Computed values

1. glassy zirconium-aluminum-oxygen (18.2 at.% Zr, 18.2 at.% Al and 63.6 at.% O), Cl interstitial, ⟨…⟩ over sites: hybrid DFT (HSE06) (remark: this method failed its lab check; a learned potential made the glass) effective Hubbard correlation energy U of the defect in the 0 charge state -0.92 eV